Chevrel-phase MgMo3Se4 (P-1) by r2SCAN => electron density-of-states effective mass 4.0 m_0, CB effective density of states at 300 K 2e+20 cm⁻³, energy offset of the second conduction band from the first 0.03 eV, hole eff. mass 2.0 m_0, DOS effective mass m*_DOS (holes) 3.7 m_0, effective density of states for holes at T = 300 K 1.8e+20 cm⁻³
K3Li2IO6 (C2/m) by r2SCAN => electron density-of-states effective mass 0.57 m_0, CB effective density of states at 300 K 1.1e+19 cm⁻³, energy offset of the second conduction band from the first 3.11 eV, hole eff. mass 6.8 m_0, DOS effective mass m*_DOS (holes) 9.4 m_0, effective density of states for holes at T = 300 K 7.2e+20 cm⁻³
orthorhombic Mg14CdZnO16 (Pmmm) by r2SCAN => electron density-of-states effective mass 0.36 m_0, CB effective density of states at 300 K 5.5e+18 cm⁻³, energy offset of the second conduction band from the first 2.67 eV, hole eff. mass 0.76 m_0, DOS effective mass m*_DOS (holes) 1.8 m_0, effective density of states for holes at T = 300 K 6.3e+19 cm⁻³
Ba2Sn(OH)8 (P21/c) by r2SCAN => electron density-of-states effective mass 0.46 m_0, CB effective density of states at 300 K 7.8e+18 cm⁻³, energy offset of the second conduction band from the first 1.01 eV, hole eff. mass 11 m_0, DOS effective mass m*_DOS (holes) 12 m_0, effective density of states for holes at T = 300 K 1.1e+21 cm⁻³
maghrebite (MgAl2(AsO4)2(OH)2·8H2O) by r2SCAN => electron density-of-states effective mass 0.51 m_0, CB effective density of states at 300 K 9.2e+18 cm⁻³, energy offset of the second conduction band from the first 1.20 eV, hole eff. mass 6.7 m_0, DOS effective mass m*_DOS (holes) 5.9 m_0, effective density of states for holes at T = 300 K 3.6e+20 cm⁻³
Ba3PuSe7 (Imm2) by r2SCAN+rVV10 => electron density-of-states effective mass 9.5 m_0, CB effective density of states at 300 K 7.4e+20 cm⁻³, energy separation to the next conduction band of the same spin 0.02 eV, E_CBM(opposite spin) − E_CBM 0.47 eV, hole eff. mass 1.2 m_0, DOS effective mass m*_DOS (holes) 0.88 m_0
triclinic InGa2TiBr6 (P-1) by r2SCAN+U+rVV10 => electron density-of-states effective mass 2.2 m_0, CB effective density of states at 300 K 8e+19 cm⁻³, energy separation to the next conduction band of the same spin 0.06 eV, hole eff. mass 0.50 m_0, DOS effective mass m*_DOS (holes) 1.1 m_0, effective density of states for holes at T = 300 K 3e+19 cm⁻³
triclinic V4OF11 (P-1) by r2SCAN+U => electron density-of-states effective mass 11 m_0, CB effective density of states at 300 K 9.2e+20 cm⁻³, energy separation to the next conduction band of the same spin 0.12 eV, E_CBM(opposite spin) − E_CBM 1.03 eV, hole eff. mass 9.7 m_0, DOS effective mass m*_DOS (holes) 4.1 m_0
monoclinic C10H4O9Sr2 (C2/c) by r2SCAN+rVV10 => electron density-of-states effective mass 6.8 m_0, CB effective density of states at 300 K 4.4e+20 cm⁻³, energy offset of the second conduction band from the first 0.39 eV, hole eff. mass 9.7 m_0, DOS effective mass m*_DOS (holes) 10 m_0, effective density of states for holes at T = 300 K 8.2e+20 cm⁻³
monoclinic Li3Mg2SbS6 (C2/m) by r2SCAN => electron density-of-states effective mass 1.4 m_0, CB effective density of states at 300 K 4.3e+19 cm⁻³, energy offset of the second conduction band from the first 2.95 eV, hole eff. mass 1.0 m_0, DOS effective mass m*_DOS (holes) 3.3 m_0, effective density of states for holes at T = 300 K 1.5e+20 cm⁻³
rhombohedral Cs3Ho3US8 (R-3m) by r2SCAN+rVV10 => electron density-of-states effective mass 6.4 m_0, CB effective density of states at 300 K 4e+20 cm⁻³, energy separation to the next conduction band of the same spin 0.03 eV, hole eff. mass 15 m_0, DOS effective mass m*_DOS (holes) 7.5 m_0, effective density of states for holes at T = 300 K 5.2e+20 cm⁻³
monoclinic CaCeY2N4 (P2/m) by r2SCAN => electron density-of-states effective mass 0.63 m_0, CB effective density of states at 300 K 1.3e+19 cm⁻³, energy offset of the second conduction band from the first 0.39 eV, hole eff. mass 0.82 m_0, DOS effective mass m*_DOS (holes) 1.6 m_0, effective density of states for holes at T = 300 K 5e+19 cm⁻³